{"compound": "orthorhombic Al10Ru2La", "space_group": "Cmcm", "method": "DFT-r2SCAN", "mean Bader basin volume (La) [Å³]": 21.1, "mean Bader basin volume (Ru) [Å³]": 35.5, "mean Bader basin volume (Al) [Å³]": 12.3}
{"compound": "monoclinic Pb2TiO7Se2ClF", "space_group": "P21", "method": "DFT-r2SCAN", "mean Bader basin volume (Pb) [Å³]": 22.4, "mean Bader basin volume (Ti) [Å³]": 6.9, "mean Bader basin volume (Se) [Å³]": 15.0, "mean Bader basin volume (Cl) [Å³]": 30.0, "mean Bader basin volume (O) [Å³]": 14.0, "mean Bader basin volume (F) [Å³]": 15.6}
{"compound": "cubic AuCuSb", "space_group": "F-43m", "method": "DFT-r2SCAN", "mean Bader basin volume (Cu) [Å³]": 12.2, "mean Bader basin volume (Au) [Å³]": 23.0, "mean Bader basin volume (Sb) [Å³]": 23.1}
{"compound": "C5H11Cl2NO2PtS", "space_group": "P1", "method": "r2SCAN+rVV10", "mean Bader basin volume (Cl) [Å³]": 30.4}
{"compound": "monoclinic NiHf3Ge3", "space_group": "C2/m", "method": "DFT-r2SCAN", "mean Bader basin volume (Hf) [Å³]": 14.9, "mean Bader basin volume (Ni) [Å³]": 14.1, "mean Bader basin volume (Ge) [Å³]": 19.8}
{"compound": "trigonal CoBiNaF6", "space_group": "P-31c", "method": "r2SCAN+U", "mean Bader basin volume (Na) [Å³]": 7.7, "mean Bader basin volume (Bi) [Å³]": 17.8, "mean Bader basin volume (Co) [Å³]": 9.2, "mean Bader basin volume (F) [Å³]": 15.5}
{"compound": "monoclinic Al3V4Ti2", "space_group": "C2/m", "method": "DFT-r2SCAN", "mean Bader basin volume (Ti) [Å³]": 12.4, "mean Bader basin volume (V) [Å³]": 15.0, "mean Bader basin volume (Al) [Å³]": 17.3}
{"compound": "orthorhombic Ga2IrTi", "space_group": "Cmcm", "method": "DFT-r2SCAN", "mean Bader basin volume (Ti) [Å³]": 11.1, "mean Bader basin volume (Ir) [Å³]": 22.6, "mean Bader basin volume (Ga) [Å³]": 14.3}
{"compound": "orthorhombic Al7Fe2MgLa", "space_group": "Pbam", "method": "DFT-r2SCAN", "mean Bader basin volume (La) [Å³]": 22.8, "mean Bader basin volume (Mg) [Å³]": 6.4, "mean Bader basin volume (Fe) [Å³]": 30.2, "mean Bader basin volume (Al) [Å³]": 14.3}
{"compound": "LaCuZr2N4", "space_group": "Cmcm", "method": "DFT-r2SCAN", "mean Bader basin volume (La) [Å³]": 18.0, "mean Bader basin volume (Cu) [Å³]": 10.0, "mean Bader basin volume (Zr) [Å³]": 11.0, "mean Bader basin volume (N) [Å³]": 13.3}
{"compound": "monoclinic NpBa2Cs3Se6", "space_group": "C2/m", "method": "r2SCAN+rVV10", "mean Bader basin volume (Cs) [Å³]": 40.3, "mean Bader basin volume (Ba) [Å³]": 28.7, "mean Bader basin volume (Np) [Å³]": 20.0, "mean Bader basin volume (Se) [Å³]": 41.3}
{"compound": "tetragonal Sn2AgPtLa", "space_group": "P4/nmm", "method": "DFT-r2SCAN", "mean Bader basin volume (La) [Å³]": 23.9, "mean Bader basin volume (Pt) [Å³]": 26.4, "mean Bader basin volume (Ag) [Å³]": 22.6, "mean Bader basin volume (Sn) [Å³]": 22.5}
{"compound": "rhombohedral Sc3CoNa3O8", "space_group": "R-3m", "method": "r2SCAN+U", "mean Bader basin volume (Na) [Å³]": 8.0, "mean Bader basin volume (Co) [Å³]": 7.1, "mean Bader basin volume (Sc) [Å³]": 8.4, "mean Bader basin volume (O) [Å³]": 15.1}
{"compound": "orthorhombic FeTlI3", "space_group": "Pnma", "method": "r2SCAN+U+rVV10", "mean Bader basin volume (Tl) [Å³]": 31.2, "mean Bader basin volume (Fe) [Å³]": 13.5, "mean Bader basin volume (I) [Å³]": 41.3}
{"compound": "hexagonal Co6LiP4", "space_group": "P-6m2", "method": "DFT-r2SCAN", "mean Bader basin volume (Li) [Å³]": 3.2, "mean Bader basin volume (Co) [Å³]": 10.1, "mean Bader basin volume (P) [Å³]": 14.1}
{"compound": "tetragonal Au3Pd4Hf", "space_group": "P4/mmm", "method": "DFT-r2SCAN", "mean Bader basin volume (Hf) [Å³]": 12.2, "mean Bader basin volume (Pd) [Å³]": 16.1, "mean Bader basin volume (Au) [Å³]": 18.1}
{"compound": "beta-potassium bismuth sulfide", "method": "r2SCAN+rVV10", "mean Bader basin volume (K) [Å³]": 20.8, "mean Bader basin volume (Bi) [Å³]": 22.1, "mean Bader basin volume (S) [Å³]": 32.1}
{"compound": "triclinic CoSr2C4", "space_group": "P-1", "method": "DFT-r2SCAN", "mean Bader basin volume (Sr) [Å³]": 18.3, "mean Bader basin volume (Co) [Å³]": 13.3, "mean Bader basin volume (C) [Å³]": 15.8}
{"compound": "orthorhombic Ti3CTe", "space_group": "Cmcm", "method": "DFT-r2SCAN", "mean Bader basin volume (Ti) [Å³]": 11.3, "mean Bader basin volume (C) [Å³]": 14.3, "mean Bader basin volume (Te) [Å³]": 28.7}
{"compound": "orthorhombic ordered Mg0.5Zn0.5Te", "space_group": "Pmn21", "method": "r2SCAN+rVV10", "mean Bader basin volume (Mg) [Å³]": 7.5, "mean Bader basin volume (Zn) [Å³]": 17.2, "mean Bader basin volume (Te) [Å³]": 49.1}
{"compound": "TaMn2", "space_group": "Fd-3m", "method": "DFT-r2SCAN", "mean Bader basin volume (Ta) [Å³]": 15.7, "mean Bader basin volume (Mn) [Å³]": 12.8}
{"compound": "monoclinic GaTbRb2Si4O12", "space_group": "C2/c", "method": "DFT-r2SCAN", "mean Bader basin volume (Rb) [Å³]": 26.7, "mean Bader basin volume (Tb) [Å³]": 14.1, "mean Bader basin volume (Ga) [Å³]": 8.6, "mean Bader basin volume (Si) [Å³]": 2.8, "mean Bader basin volume (O) [Å³]": 17.4}
{"compound": "TiMn3", "space_group": "Cm", "method": "DFT-r2SCAN", "mean Bader basin volume (Ti) [Å³]": 11.5, "mean Bader basin volume (Mn) [Å³]": 15.0}
{"compound": "monoclinic C3H12Ga2N2Se7", "space_group": "P21", "method": "r2SCAN+rVV10", "mean Bader basin volume (N) [Å³]": 12.8, "mean Bader basin volume (H) [Å³]": 4.7, "mean Bader basin volume (Ga) [Å³]": 14.0, "mean Bader basin volume (C) [Å³]": 8.0, "mean Bader basin volume (Se) [Å³]": 34.2}